Computed values

Compound  Space group  Functional  Refractive index at 589 nm (along a)  Refractive index at 589 nm (along b)  Refractive index at 589 nm (along c)
orthorhombic Ga2SnO4  Ama2, No. 40  r2SCAN shifted to the HSE06 gap  2.00  1.97  2.05